Calculated properties

Q: What does r²SCAN give for Rh7Ir5 (#65)?
A: The E_f is -0.02 eV atom⁻¹.

Q: What does r²SCAN give for Tl3Cd2SnF9 (#164)?
A: The E_f is -2.19 eV atom⁻¹.

Task: estimate the r2SCAN+SOC result for electrons in SrO2 (Pnma).
Answer: maximum power factor per unit relaxation time (PF/τ) at 300 K 16 ×10¹⁰ W/(m K² s), maximum power factor per unit relaxation time (PF/τ) at 600 K 43 ×10¹⁰ W/(m K² s) and maximum power factor per unit relaxation time (PF/τ) at 900 K 69 ×10¹⁰ W/(m K² s)

Task: estimate the HSE06+BSE result for CsRbCdZnF6 (#216).
Answer: binding energy of the first direct exciton 0.880 eV and refractive index n at 589 nm with electron-hole interaction 1.628

Q: What does r²SCAN give for BaCuMg2Se4 (#63)?
A: The average Bader volume of Ba is 26.4 Å³, the average Bader volume of Cu is 13.4 Å³, the average Bader volume of Mg is 6.4 Å³ and the average Bader volume of Se is 34.2 Å³.

Task: estimate the r²SCAN result for Ra3Si2B6O16 (P-1).
Answer: ΔE_hull 0.0 meV atom⁻¹, cohesive energy of the solid 6.50 eV atom⁻¹, density 5.40 g/cc and E_form (SOC) -2.928 eV atom⁻¹

Task: estimate the r2SCAN+rVV10 result for Cs3SbO3 (P213).
Answer: pressure dependence ∂ν_i/∂P of the highest-frequency vibration 5.4 cm-1/GPa, mode Grüneisen parameter γ of the highest optical phonon 0.18, lowest mode gamma of vibrations at 50 cm-1 or higher 0.1 and K 23 GPa

Task: estimate the r²SCAN result for MgBe12C5N2 (#166).
Answer: mean atomic volume 7.0 Å3/atom

Q: What does GW (G₀W₀@r2SCAN) give for two-layer pseudowollastonite (CaSiO3) (#15) ((001) plane strained biaxially by +2%)?
A: The calculated bandgap energy is 7.36 eV.

Task: estimate the r²SCAN result for Ba2AgAl3 (Cm).
Answer: C_abs/V of a small sphere in water (400–700 nm) 18 μm²/μm³ and C_abs/V of a small sphere in water (700–1350 nm) 7.2 μm²/μm³

Task: estimate the r²SCAN result for In4AsP3 (Amm2).
Answer: K_0 65 GPa

Task: estimate the MACE-MPA-0 (a learned potential that was trained on PBE), at its own relaxed structure and not DFT's result for rock-salt SrO (Fm-3m).
Answer: E_f -2.68 eV atom⁻¹
Experiment gives it a formation enthalpy of -592 kJ/mol (NaCl type, 298 K).